## TaMn2S6 [#12]
PBEsol+SOC results
remark: doubtful: the k-mesh, or the interpolation on it, may be too coarse; other calculations of this phase find no net moment
total magnetic moment per formula unit: 5.22 Bohr magnetons

## CaNi5 [#191]
PBE results
total magnetic moment per formula unit: 2.30 Bohr magnetons

## Ca4HfAs4 [Cmc21]
r²SCAN results
total magnetic moment per formula unit: 0.00 Bohr magnetons

## Mn2BiSe [#12]
r²SCAN results
remark: another spin order may be lower
total magnetic moment per formula unit: 8.99 Bohr magnetons

## Hg3Te2I2 [I213]
HSE06+D3 results
total magnetic moment per formula unit: 0.00 Bohr magnetons

## karrooite (MgTi2O5)
HSE06 results
total magnetic moment per formula unit: 0.00 Bohr magnetons

## Fe2CoSn3 [#65]
PBEsol results
total magnetic moment per formula unit: 2.50 Bohr magnetons

## Al31VTe18S30 [#1]
r²SCAN results
remark: the magnetic order is undecided
total magnetic moment per formula unit: 2.00 Bohr magnetons

## GdGaO3 [R-3c]
LDA+U results
remark: other calculations of this phase find no net moment
total magnetic moment per formula unit: 7.0 Bohr magnetons

## Ca2PtSi [#63]
r²SCAN results
total magnetic moment per formula unit: 0.00 Bohr magnetons

## Ni2Pd3Te5Se5 [#8]
r2SCAN+rVV10 results
total magnetic moment per formula unit: 0.00 Bohr magnetons

## Cs3AlTe3 [P21/c]
r²SCAN results
total magnetic moment per formula unit: 0.00 Bohr magnetons

## Li2TlMnBr6 [#148]
r2SCAN+U+rVV10 results
total magnetic moment per formula unit: 0.00 Bohr magnetons

## Ce2UN3 [Immm]
r²SCAN results
total magnetic moment per formula unit: 0.00 Bohr magnetons

## Pb9TiO11 [#75]
r2SCAN+rVV10 results
total magnetic moment per formula unit: 0.00 Bohr magnetons

## RbNbO2 [#194]
r2SCAN+rVV10 results
total magnetic moment per formula unit: 0.00 Bohr magnetons